V2Be17 in R-3m
functional: r2SCAN meta-GGA
cell volume (hexagonal axes, 57 atoms): 482.8 Å³
volume per atom: 8.470 Å³

In₄SbAs₂P in #111
functional: GGA-PBE
unit cell volume: 241.5 Å³
number of formula units Z: 1
volume per atom: 30.19 Å³

SrCuS2O6 in P21
functional: r2SCAN meta-GGA
unit cell volume: 1085 Å³
number of formula units Z: 8
volume per atom: 13.56 Å³

SrEr2Se4 in Pnma
functional: r2SCAN+rVV10
unit cell volume (28 atoms): 751.0 Å³
volume per atom: 26.82 Å³

V₆Mn₅Mg₄O₂₄ in #82
functional: r2SCAN+U
cell volume (78 atoms): 924.3 Å³

Sr3Zn3SiGe2 in R32
functional: HSE06 hybrid DFT
conventional cell volume (hexagonal axes): 671.0 Å³
number of atoms in the cell: 27
volume per atom: 24.85 Å³

Al₂InAs₂Sb in #119
functional: HSE06 hybrid DFT
volume of the conventional unit cell (Z = 2): 321.3 Å³

AgCuI2 in I-42d
functional: r2SCAN meta-GGA
conventional cell volume: 497.9 Å³
number of atoms in the cell: 16
volume per atom: 31.12 Å³

TiBeB in #187
functional: GGA-PBEsol
unit cell volume: 28.87 Å³
number of atoms in the cell: 3

PdTeSe in #31
functional: GGA-PBEsol
unit cell volume: 134.7 Å³
number of atoms in the cell: 6

D022 tantalum trialuminide
functional: GGA-PBEsol
cell volume: 124.8 Å³
number of formula units Z: 2
volume per atom: 15.60 Å³

CdTl₂GeTe₄ in #121
functional: r2SCAN meta-GGA
unit-cell volume: 526.6 Å³
number of atoms in the cell: 16

Rb3K2CuAs2 in R-3m
functional: PET-OMat-S (machine-learned potential)
conventional cell volume (hexagonal axes): 817.9 Å³
number of formula units Z: 3
volume per atom: 34.08 Å³

In₄GeSb₂Po in #121
functional: r2SCAN+rVV10
cell volume: 546.7 Å³
number of formula units Z: 2

Ac₂ZnNa₂S₅ in #186
functional: r2SCAN+rVV10
cell volume V (20 atoms): 513.2 Å³

TaSiC₂ in #186
functional: PET-MAD-S 1.6 (machine-learned potential)
conventional cell volume: 98.13 Å³
number of atoms in the cell: 8
volume per atom: 12.27 Å³

Rb₃Cl₂Br in #164
functional: optB88-vdW
volume of the conventional unit cell: 190.6 Å³
number of atoms in the cell: 6

body-centered cubic strontium
functional: r2SCAN meta-GGA
unit cell volume: 111.7 Å³
number of atoms in the cell: 2

HgSbSe₂ in #166
functional: GGA-PBE
unit cell volume (hexagonal axes): 318.7 Å³
number of atoms in the cell: 12

AlZnNi₄Zr₂ in #164
functional: PET-OMat-S (machine-learned potential)
volume of the unit cell: 117.0 Å³
number of atoms in the cell: 8

NiIn2 in I4/mcm
functional: HSE06 hybrid DFT
unit cell volume: 222.9 Å³
number of formula units Z: 4

AuSbS2 in P21/c
functional: r2SCAN meta-GGA
unit cell volume (Z = 4): 457.1 Å³

Na3NCl6 in P-1
functional: r2SCAN meta-GGA
conventional cell volume: 478.0 Å³
number of atoms in the cell: 20
volume per atom: 23.90 Å³

Cu₂CsBr₃ in #63
functional: AM05
volume of the conventional unit cell (Z = 4): 703.6 Å³